ordered Hf0.5Zr1.5N2O in #38 was studied in TPSSh (remark: doubtful: it includes the strain energy of another functional's geometry), where its energy of mixing from Zr2N2O and Hf2N2O in the I4/mmm structure equals 0.966 meV/atom. Within r2SCAN, V3Fe2Al2 in #166 is found to have a states at the Fermi level of 0.42 per eV per atom. Within r²SCAN+rVV10, TbTmS2Br2 in #25 is found to have an electron effective mass of 0.81 m_e. MgIr2Si2 in I4/mmm was studied in r2SCAN, where its mean Bader basin volume (Mg) equals 6.2 Å³, its mean Bader basin volume (Ir) equals 28.2 Å³ and its mean Bader basin volume (Si) equals 7.7 Å³. Within r2SCAN, Sr2CaZn2 in #127 is found to have an elastic constant (C11) of 37.8 GPa, an elastic constant (C12) of 15.7 GPa, an elastic constant (C13) of 21.6 GPa, an elastic constant (C33) of 31.7 GPa, an elastic constant (C44) of 15.1 GPa and an elastic constant (C66) of 9.9 GPa. ZnMnSi2O6 in C2/c was studied in r2SCAN, where its volume equals 11.5 Å³/atom. Within r2SCAN, Sc4MgRhGa2 in R-3m is found to have a unscreened plasma energy of free electrons of 3.36 eV, a least unscreened plasma energy over polarisations of 3.29 eV, a lowest plasmon of 13.40 eV, a sunlight absorbed by an opaque piece of 46 %, a daylight through a 10 nm film of 25 % and a width of hyperbolic range of 0.00 eV. Within DD-RSH-CAM with spin-orbit coupling, Ba3Cd2As2S2 in #166 is found to have a computed excess of the least direct gap over the band gap by DD-RSH-CAM of 0.01 eV. CsCo2P2 in #139 was studied in r2SCAN, where its root-mean-square Fermi velocity equals 4.47 10⁵ m/s, its plasma frequency along a equals 3.80 eV, its plasma frequency along b equals 3.80 eV, its plasma frequency along c equals 0.92 eV and its ratio of the middle to the lowest plasma frequency equals 4.1. Within HISS, FePd3 in #139 is found to have a magnetic moment of 1.05 μB/atom. When FePd3 (Cu3Au type, Pm-3m) is measured, the saturation moment per atom is 1.1 μB (atomically ordered, low temperature). Within r²SCAN+U, NaLaCoWO6 in #4 is found to have a field gradient Vzz (W) of 10.3 ×10²¹ V/m² and a field gradient's asymmetry (W) of 0.16. clinopyroxene CaMnGe2O6 was studied in r²SCAN+U, where its bulk modulus equals 101 GPa. Sr3Au4Si4 in Immm was studied in r2SCAN, where its resistivity times mean free path along worst axis equals 27.2 ×10⁻¹⁶ Ω m². Neutral Ar at an interstitial site (Ar_i) in Sr2Ag3GaAl4 in #115 (30-atom supercell, referenced to the pure elements) was studied in HSE06 (remark: doubtful: it includes the strain energy of another functional's geometry), where its formation energy equals 4.23 eV. Within r²SCAN+U, PuSb4O12 in Im-3 is found to have an electrons per atom (filled shells, Sb 5p) of 1.0, a band centre from the valence band top (filled shells, Sb 5p) of -4.67 eV, an electrons per atom (filled shells, O 2p) of 5.0 and a band centre from the valence band top (filled shells, O 2p) of -2.07 eV. Within HSE06, ordered Rb0.5K0.5SbS2 in #5 (-0.8% biaxial strain parallel to (001)) is found to have a lowest optical phonon at the zone centre (negative if imaginary) of 41.84 cm⁻¹. Cu2CdSiS4 in P-1 was studied in HSE06, where its computed band gap equals 2.39 eV. In the lab, Cu2CdSiS4 (orthorhombic, Pmn21) shows a band gap of 2.45 eV. tin(II) tetrachloroaluminate (Al2SnCl8) in #15 was studied in r²SCAN with spin–orbit coupling, where its r2SCAN gap with the coupling equals 4.27 eV. Pd4AuSn in C2/m was studied in r2SCAN, where its states at the Fermi level per eV per atom of its element (Pd 4d) equals 0.36, its states at the Fermi level per eV per atom of its element (Au 5d) equals 0.15, its states at the Fermi level per eV per atom of its element (Sn 5s) equals 0.12 and its states at the Fermi level per eV per atom of its element (Sn 5p) equals 0.37. Within r2SCAN, ScRuRhSi in #216 is found to have a colour CIELAB (L*) of 75, a colour CIELAB (a*) of 0.00, a colour CIELAB (b*) of 11 and a colour CIELAB (C*) of 11. ordered Sn0.25Si0.75 in #63 was studied in PBEsol, where its volume equals 23.1 Å³/atom. Within PBEsol0+SOC, S incorporated on the O sublattice (S_O) (site 3 of 3) in ditantalum pentoxide (Ta2O5) in #65 (1-in-30 replacement) is found to have a computed widest gap near the Fermi level of 3.406 eV and a computed gap between filled and empty levels of 3.406 eV. As measured, undoped Ta2O5 (phase not stated) has a band gap of 4.0 eV. Fm-3m SrF2(110) on P-1 HfZrO4(101) [baddeleyite (-101)] was studied in r²SCAN+rVV10 with HSE06 band edges, where its valence offset (film less substrate) equals -3.12 eV and its conduction offset (film less substrate) equals 0.585 eV. Within r2SCAN, MgIrGa3 in #11 is found to have an absorption of a small sphere in water (400 to 700 nm) of 13 μm²/μm³ and an absorption of a small sphere in water (700 to 1350 nm) of 4.3 μm²/μm³. magnesium indium selenide (MgIn2Se4) in #166 was studied in r²SCAN+rVV10 shifted to the HSE06 gap, where its computed onset above band gap equals 0.63 eV, its onset of direct absorption at 10 per μm equals 2.86 eV, its direct absorption at 589 nm equals 2.0 per μm and its efficiency of an ideal solar cell 0.5 μm thick by direct absorption equals 23.0 %. Within r2SCAN, CaSc2Ga3 in P4/mmm is found to have an interband ε2 (3 eV) of 14 and an interband ε2 (5 eV) of 6.7. Within r2SCAN, C14 Laves phase TiFe2 is found to have a states at the Fermi level per eV per atom of its element (Ti 3d) of 0.49 and a states at the Fermi level per eV per atom of its element (Fe 3d) of 0.38. NaAlTi3O8 in Cm was studied in r2SCAN, where its shear modulus equals 87 GPa and its Young's modulus equals 227 GPa. Within HISS, a neutral At vacancy (next to 1 Mg and 2 Sn) in a sheet of MgSnAt4 (36-atom cell) is found to have an electron affinity of 4.00 eV. the Na (110)/Ti3AlN (110) interface, coincidence cell 4 was studied in r²SCAN+rVV10, where its work of separation equals 1.22 J/m², its shortest distance across equals 2.54 Å and its contact potential equals 0.0120 eV. Within r²SCAN+rVV10, Ga2SeS in bilayer form is found to have a normal stiffness of 45.4 GPa/nm, a shear stiffness of 11.7 GPa/nm and a gap between the layers' outermost nuclei of 3.340 Å. TlInP2S6 in #2 was studied in r²SCAN+rVV10, where its hole mass (at 21° from the normal to the ac plane) equals 0.68 m_e, its hole mass (at 3° from [1−11]) equals 1.3 m_e and its hole mass (at 30° from a) equals 4.8 m_e.